We ran PBEsol+DMFT on S3 Se1 Sn1 V1 (Pm, No. 6) and found that its electronic heat capacity coefficient γ is 25.728 mJ/(mol K²).
When Co1 Cr1 Ta2 (P4/mmm, No. 123) is calculated with PBEsol+DMFT, the electronic heat capacity coefficient γ is 10.624 mJ/(mol K²).
When Ge1 In1 Mg2 (P21/m, No. 11) is calculated with DFT-r2SCAN, the energy above hull is 143 meV/atom, the cohesive energy is 2.55 eV/atom, the states at Fermi level is 0.26 per eV per atom, the unenhanced Sommerfeld coefficient is 2.44 mJ/(mol K²) and the density is 4.57 g/cm³.
When Sc1 Zn3 (P63/mmc, No. 194) is calculated with r2SCAN+rVV10, harmonic, the ratio of the lowest phonon gap's upper edge to its lower (1 if there is no gap) by r2SCAN is 1.14, the zero-point energy by r2SCAN is 28.4 meV per atom and the vibrational entropy at 298 K by r2SCAN is 141.2 J/(mol K).